First-principles data

Task: estimate the DFT (r2SCAN) result for V2Pt3Ir3 in P-6m2.
Answer: unit cell volume 113.4 Å³ and number of formula units Z 1

Task: estimate the DFT (r2SCAN) result for Mo₃P₂Si in #189.
Answer: unit cell volume 87.48 Å³, number of atoms in the cell 6 and volume per atom 14.58 Å³

Task: estimate the SevenNet-0 (machine-learned potential) result for AgGa₄InS₃Se₄Te in #8.
Answer: unit cell volume (28 atoms) 728.0 Å³

Task: estimate the GFN1-xTB (tight binding) result for Al₅As₆Ga₂InP₂ in #6.
Answer: unit cell volume 358.6 Å³ and number of formula units Z 1

Q: What does r2SCAN+SOC give for CMoN₂Nb₂ in #38?
A: The unit cell volume (12 atoms) is 129.2 Å³.

Task: estimate the DFT (LDA) result for cubic O₃SrTi.
Answer: unit cell volume 57.37 Å³ and number of atoms in the cell 5

Q: What does DFT (r2SCAN) give for AlC₂Ta₂Ti in #194?
A: The unit cell volume is 154.9 Å³ and the number of formula units Z is 2.

Q: What does DFT (r2SCAN) give for Cu₂Fe₂O₆Te in #12?
A: The unit cell volume is 257.6 Å³, the number of formula units Z is 2 and the volume per atom is 11.71 Å³.

Task: estimate the DFT (r2SCAN) result for La3InO6 in R-3.
Answer: unit cell volume (hexagonal axes) 1013 Å³, number of formula units Z 6 and volume per atom 16.88 Å³

Task: estimate the DFT (r2SCAN) result for BaF₂O₇Si₂Y₂ in #2.
Answer: unit cell volume 374.4 Å³, number of formula units Z 2 and volume per atom 13.37 Å³

Q: What does SevenNet-l3i5 (machine-learned potential) give for AuAl8 in I4/mmm?
A: The unit cell volume (18 atoms) is 299.8 Å³.

Task: estimate the DFT (r2SCAN) result for BiTe₃Zr₄ in #59.
Answer: unit cell volume (Z = 2) 428.8 Å³ and volume per atom 26.80 Å³